Formula & Space group & Functional & Result \\
\hline
Ba$_2$PbHfO$_6$ & R$\bar{3}$, No. 148 & r²SCAN & volume of the conventional unit cell (hexagonal axes) 452.7 Å³; number of atoms in the cell 30 \\
PbSnSSe & R3m, No. 160 & PET-OMAD-S (machine-learned potential) & volume of the conventional unit cell (hexagonal axes, 12 atoms) 311.8 Å³; volume per atom 25.98 Å³ \\
Mo3MnB4 & Pm & r²SCAN & unit-cell volume 80.16 Å³; number of formula units Z 1 \\
Hg$_2$SnGeP$_4$ & I$\bar{4}$, No. 82 & r2SCANh & unit cell volume 378.9 Å³; number of formula units Z 2 \\
KSrTlCl$_6$ & P312, No. 149 & r²SCAN & cell volume 296.5 Å³; number of atoms in the cell 9 \\
ZnSO$_4$ & F$\bar{4}$3m, No. 216 & PBEsol & volume of the conventional unit cell 472.3 Å³; number of atoms in the cell 24 \\
Ba9Ga4 & I4/m & MACE-MPA-0 (machine-learned potential) & cell volume V 1108 Å³; number of atoms in the cell 26 \\
ordered W$_{0.5}$Mo$_{0.5}$Pt & Pmmm, No. 47 & LAK & cell volume V 62.42 Å³; number of atoms in the cell 4 \\
Ta$_2$V$_3$W & R$\bar{3}$m, No. 166 & OFR2 & unit-cell volume (hexagonal axes) 275.7 Å³; number of formula units Z 3; volume per atom 15.32 Å³ \\
K2CdZnSb2 & P-6m2 & r²SCAN & unit cell volume (6 atoms) 198.8 Å³ \\
NaCaSb & P4/nmm, No. 129 & r2SCAN+rVV10 & conventional cell volume 206.1 Å³; number of atoms in the cell 6 \\
CaCu$_3$Si$_2$ & C2/m, No. 12 & PBEsol & unit cell volume (24 atoms) 372.9 Å³; volume per atom 15.54 Å³ \\
Na$_3$Cr$_3$GeSe$_8$ & R$\bar{3}$m, No. 166 & r²SCAN & unit cell volume (hexagonal axes, 45 atoms) 988.2 Å³ \\
Ba3SrCuO5 & Pmmn & r²SCAN & unit cell volume 360.0 Å³; number of formula units Z 2 \\
VAu & Pm$\bar{3}$m, No. 221 & PBEsol & unit-cell volume (Z = 1) 31.56 Å³; volume per atom 15.78 Å³ \\
ZnCd$_3$Se$_4$ & P$\bar{4}$3m, No. 215 & LDA & unit-cell volume 205.0 Å³; number of formula units Z 1; volume per atom 25.63 Å³ \\
Mn$_2$O$_3$F & Amm2, No. 38 & r2SCAN+U & cell volume (12 atoms) 124.8 Å³; volume per atom 10.40 Å³ \\
MgCdCuInSe4 & Cm & HSE06 & unit cell volume 421.2 Å³; number of atoms in the cell 16 \\
CdO & R3m, No. 160 & BEEF-vdW & conventional cell volume (hexagonal axes) 523.5 Å³; number of atoms in the cell 30 \\
Tl$_2$Cd$_{13}$Te$_{16}$ & P$\bar{4}$m2, No. 115 & r2SCAN+rVV10 & unit-cell volume 1084 Å³; number of formula units Z 1; volume per atom 34.97 Å³ \\
B2 AuZn & - & r²SCAN & unit cell volume 31.49 Å³; number of atoms in the cell 2 \\
HfNbZrTiO8 & Pm & MACE-MPA-0 (machine-learned potential) & unit cell volume 136.0 Å³; number of atoms in the cell 12 \\
BiTeBr & P3m1 & optB86b-vdW & volume of the unit cell 104.6 Å³; number of formula units Z 1 \\
Hf$_4$CB$_3$ & Pm$\bar{3}$m, No. 221 & MS0 & unit-cell volume (8 atoms) 107.4 Å³ \\